NiZr(BO3)2 (R-3), neutral O vacancy by r2SCAN+U → change of the net moment by a vacancy 0.00 μB
triclinic Sr2MoO5 (P1, #1), free holes by r2SCAN+SOC (remark: The holes are so heavy that they may hop rather than move in bands, which the calculation assumes) → Seebeck coefficient at 900 K (doping 1e+18 per cm³) 856 μV/K, Seebeck coefficient at 900 K (doping 1e+19 per cm³) 657 μV/K, Seebeck coefficient at 900 K (doping 1e+20 per cm³) 459 μV/K, Seebeck coefficient at 900 K (doping 1e+21 per cm³) 260 μV/K
Heusler Au2MnIn by DFT-PBEsol → density 13.55 g/cm³, energy above competing phases 89 meV/atom, states at Fermi level 0.42 per eV per atom
monoclinic C10H22O4 (P2_1/c, #14) by r2SCAN+rVV10 → energy of formation -0.38 eV per atom
monoclinic V3BrCl7 (Cm, #8) by r2SCAN+U+rVV10 → net moment 0.64 μB per atom
NaErO2 (C2/c), at 600 K by DFT-r2SCAN → frequency below which heat is carried (50%) 56 cm-1, frequency below which heat is carried (90%) 190 cm-1
monoclinic C13H17Cl2NO (P2_1, #4) by r2SCAN+rVV10 → mean electron mass 12.00 electron masses
cubic Cs2HgMnBr6 (Fm-3m, #225) by DFT-HSE06 → calculated least direct gap 0.86 eV, calculated band gap with spin-orbit coupling 0.84 eV
cubic HfRu(110) contact on silicon carbide (110) (F-43m) by r2SCAN+rVV10 with HSE06 band edges (remark: this method failed a lab check: a barrier's change between two metals on one substrate) → electron barrier -0.04 eV, hole barrier 2.26 eV
triclinic Sr5Mo2N7 (P-1, #2) by DFT-r2SCAN → hole Frohlich coupling 5.35, hole polaron binding 246 meV, mean longitudinal polar phonon 42 meV
orthorhombic Y3Se4 (Cmmm, #65), start: r²SCAN by G0W0 from r2SCAN → lifetime of electrons at 2 eV by G0W0 3.6 fs, inelastic mean free path of electrons at 2 eV by G0W0 1.5 nm, inelastic mean free path of electrons at 5 eV by G0W0 0.8 nm
triclinic Hg2BrF2 (P-1, #2) by r2SCAN+rVV10 → nearest neighbours (Hg–F) 2.21 Å, nearest neighbours (Hg–Br) 2.54 Å
tetragonal SrPd2CdAl (I-4m2, #119) by DFT-r2SCAN → density of states within about 0.2 eV of the Fermi level 0.424 states/eV per atom, shear modulus (Hill average) 20.29 GPa, Young's modulus (Hill average) 55.85 GPa, elastic constant C11 96.54 GPa, elastic constant C12 51.37 GPa, elastic constant C13 70.47 GPa
orthorhombic lithium triniobate (Cmcm, #63), free holes by r2SCAN+SOC (remark: The holes are so heavy that they may hop rather than move in bands, which the calculation assumes) → Seebeck coefficient at 300 K (doping 1e+18 per cm³) 738 μV/K, Seebeck coefficient at 300 K (doping 1e+19 per cm³) 540 μV/K, Seebeck coefficient at 300 K (doping 1e+20 per cm³) 342 μV/K, Seebeck coefficient at 300 K (doping 1e+21 per cm³) 146 μV/K
monoclinic Nb5V4O12 (Pm, #6) by r2SCAN+U → density 6.00 g/cm³, energy above competing phases 35 meV/atom
monoclinic Sc3BiSeTe5 (Cm, #8) by rVV10 → shear modulus (Hill average) 18.65 GPa, Young's modulus (Hill average) 46.82 GPa, Poisson's ratio (Hill average) 0.255
hexagonal Co2Al5 (P6_3/mmc, #194), In_Al (next to 10 Al and 3 Co), 1/20 substitution by DFT-HSE06 → density of states within about 0.4 eV of the Fermi level 0.154 states/eV per atom
L12 TaRh3 (Pm-3m) by v2-sregTM → density of states within about 0.4 eV of the Fermi level 0.598 states/eV per atom
orthorhombic CdHg2SeTe2 (100) (Cmc2_1, #36), 13.5 Å thick by DFT-r2SCAN → surface energy 0.12 J/m²
tetragonal Sc2Ni2Ag (P4/mbm, #127) by DFT-r2SCAN → shear modulus 39.2 GPa, Young's modulus 105 GPa, Poisson ratio 0.34, density 6.45 g/cm³, hydrostatic bulk modulus 108 GPa, universal anisotropy index 0.16
4H-gold (P6_3/mmc, #194) by DFT-r2SCAN → phonon energy below which half of the resistivity at 77 K lies 8.2 meV
BaBi2O4 (C2/m) by r2SCAN+rVV10 → mean on site force constant (Ba) 105 N/m, mean on site force constant (Bi) 272 N/m, mean on site force constant (O) 147 N/m
cubic PrFe4P12 (Im-3, #204) by DFT-r2SCAN → energy of formation -0.54 eV per atom
ZrTa3C4 (C2/m), -1.6% uniaxial strain along [100] by DFT-r2SCAN → lattice constant a 10.44 Å, lattice constant b 3.210 Å, lattice constant c 5.556 Å, density 12.35 g/cm³, mean distance to the nearest neighbour 2.230 Å, shortest distance from Zr to its first shell of neighbours 2.299 Å
rhombohedral Ni4Pt3 (R3, #146) by DFT-r2SCAN → site moments (Pt) 0.36 μB
Pb2Pt3O8 (C2/m) by r2SCAN+rVV10 → exfoliation energy 35.4 meV/Å², exfoliation energy 91 meV/atom, exfoliation energy without relaxing the layer 43.1 meV/Å²
orthorhombic rhodium diselenide (Pnma, #62), H_i by the study of a defect (r2SCAN, against HSE06's band edges) → defect's formation energy in mid-gap, under the growth that favours it 1.02 eV
Fd-3m MgAl2O4(110) on P42/mnm SnO2(100) by r2SCAN+rVV10 with HSE06 band edges → valence offset (film less substrate) 0.684 eV, conduction offset (film less substrate) 5.10 eV
cubic Sc3NbO (Pm-3m, #221) by DFT-r2SCAN → interband ε2 (3 eV) 11, interband ε2 (5 eV) 6.1
Fe2BP3O12 (P63/m), (10-12) surface, ending in O over half a plane of O, half a plane of O, half a plane of O, P, P, Fe and 2 O by r2SCAN+U → moment within spheres of topmost atoms (Fe) 3.83 μB
tetragonal Sc2ZrCuO (P4/mmm, #123) by DFT-r2SCAN → plasma frequency 3.27 eV, rms Fermi velocity 3.82 ×10⁵ m/s, resistivity times mean free path 18.3 ×10⁻¹⁶ Ω m², lowest plasma frequency 2.67 eV, highest plasma frequency 4.22 eV, resistivity times mean free path along best axis 11.8 ×10⁻¹⁶ Ω m²
hexagonal TiNbGaC (10-11) (P-6m2, #187), outermost layer Ga, subsurface Ti and C by DFT-r2SCAN → work function 4.08 eV